Calculated properties

[PBEsol + SOC] Ti3TaC4 (No. 221): superconducting gap = 0.054 meV, London penetration depth = 46 nm, coherence length = 1800 nm, Sommerfeld coefficient with phonon enhancement = 6.2 mJ/(K² mol of formula units), states of both spins at Fermi level = 0.24 per eV per atom, plasma energy = 5.0 eV
[r²SCAN] Sc3Zr5N8 (No. 166): superconducting gap = 0.96 meV, gap spread = 42 %, London penetration depth = 38 nm, coherence length = 120 nm, Sommerfeld coefficient with phonon enhancement = 16 mJ/(K² mol of formula units), states of both spins at Fermi level = 0.27 per eV per atom
[PBEsol + SOC] BaCuIn2Sn (No. 107): superconducting gap = 0.029 meV, London penetration depth = 50 nm, coherence length = 3800 nm, Sommerfeld coefficient with phonon enhancement = 6.6 mJ/(K² mol of formula units), states of both spins at Fermi level = 0.40 per eV per atom, plasma energy = 4.7 eV
[r²SCAN] NiGe2 (No. 64): superconducting gap = 0.051 meV, London penetration depth = 44 nm, coherence length = 2000 nm, Sommerfeld coefficient with phonon enhancement = 3.6 mJ/(K² mol of formula units), states of both spins at Fermi level = 0.36 per eV per atom, plasma energy = 5.3 eV
[r²SCAN] SrZn2 (No. 74): superconducting gap = 0.12 meV, London penetration depth = 65 nm, coherence length = 600 nm, Sommerfeld coefficient with phonon enhancement = 5.4 mJ/(K² mol of formula units), states of both spins at Fermi level = 0.50 per eV per atom, plasma energy = 3.7 eV